First-principles data

## Au₂BaGeSeS₃ [P1, No. 1]
r²SCAN and r²SCAN+rVV10 results
static dielectric constant: 12.0

## GaNa₄Cl₅ [C2/m, No. 12]
DFT-r2SCAN results
static dielectric constant: 10.9

## orthorhombic SZO [Pnma, No. 62], under biaxial strain of +2% in the (001) plane
DFT-r2SCAN results
static dielectric constant: 43.3
measured: unstrained SrZrO3 (Pnma): static permittivity 38 (ceramic, 293 K, at 1 MHz)

## NbCu₃Te₃Se [R3m, No. 160]
r²SCAN and r²SCAN+rVV10 results
static dielectric constant: 9.2